Computed values

* TbTe(100) [Fm-3m] covered by Mo3Si(100) [Pm-3n]: r2SCAN+rVV10 work per unit area to separate the interface into two free surfaces 1.84 J/m², shortest interatomic distance across the interface 2.77 Å, junction contact potential 0.78 eV
* Nb5B6(010) [Cmmm] covered by Ag(100) [Fm-3m]: r2SCAN+rVV10 work per unit area to separate the interface into two free surfaces 2.69 J/m², shortest interatomic distance across the interface 2.73 Å, junction contact potential 0.284 eV
* Ta2O5(110) [C2/c] covered by K2HgO2(001) [I4/mmm], lattice match 2: r2SCAN+rVV10 work per unit area to separate the interface into two free surfaces 1.33 J/m², shortest interatomic distance across the interface 1.92 Å, interface dipole potential -3.57 eV
* Sc(0001) on VB(111) (CrB structure): r2SCAN+rVV10 reversible work per unit area to separate the interface into two free surfaces 3.83 J/m², work of adhesion (limited to the metal's work of cohesion) 3.00 J/m², equilibrium wetting angle θ_eq 0 degrees, vertical distance across the interface 1.87 Å
* AgGaTe2(101) [I-42d] covered by ZnO(11-20) [P6_3mc]: r2SCAN+rVV10 work per unit area to separate the interface into two free surfaces 0.72 J/m², shortest interatomic distance across the interface 1.87 Å, interface dipole potential -0.31 eV
* Y3Al5O12(100) [Ia-3d] covered by ScSb(100) [Fm-3m]: r2SCAN+rVV10 (remark: this method failed a lab check: work of separation) work per unit area to separate the interface into two free surfaces 1.13 J/m²
* HgF2(110) [Fm-3m] covered by W(110) [Im-3m]: r2SCAN+rVV10 (remark: this method failed a lab check: work of separation) work per unit area to separate the interface into two free surfaces 3.59 J/m²
* R-3m PtCoO2(0001) on Fm-3m ZrB12(110): r2SCAN+rVV10 work per unit area to separate the interface into two free surfaces 6.48 J/m², shortest interatomic distance across the interface 1.98 Å
* TiS3(001) [P2_1/m] covered by Ta2Se3(10-1) [P2_1/m]: r2SCAN+rVV10 (remark: this method failed a lab check: work of separation) work per unit area to separate the interface into two free surfaces 0.35 J/m²
* C2/m CuAl(10-1) on Fm-3m NiSi2(110): r2SCAN+rVV10 work per unit area to separate the interface into two free surfaces 2.03 J/m², shortest interatomic distance across the interface 2.23 Å, junction contact potential -0.171 eV
* Pmmn Ag3Sn(001) on Fm-3m LaP(100): r2SCAN+rVV10 (remark: this method failed a lab check: work of separation) work per unit area to separate the interface into two free surfaces 1.12 J/m²
* C2/m TaSb2(20-1) on Pnma GdAlO3(001): r2SCAN+rVV10 (remark: this method failed a lab check: work of separation) work per unit area to separate the interface into two free surfaces 0.60 J/m²
* As2Se3(010) [P2_1/c] covered by Ti2O3(0001) [R-3c]: r2SCAN+rVV10 (remark: this method failed a lab check: work of separation) work per unit area to separate the interface into two free surfaces 1.71 J/m²
* Mo(100) [Im-3m] covered by YP(100) [Fm-3m]: r2SCAN+rVV10 work per unit area to separate the interface into two free surfaces 2.69 J/m², shortest interatomic distance across the interface 2.47 Å, junction contact potential -0.00910 eV
* Fm-3m NdN(100) on Fm-3m TmN(100): r2SCAN+rVV10 work per unit area to separate the interface into two free surfaces 0.88 J/m², shortest interatomic distance across the interface 2.53 Å, interface dipole potential -0.09 eV
* GaP(110) [F-43m] covered by BiO2(100) [C2/c]: r2SCAN+rVV10 work per unit area to separate the interface into two free surfaces 0.83 J/m², shortest interatomic distance across the interface 1.82 Å, interface dipole potential -0.65 eV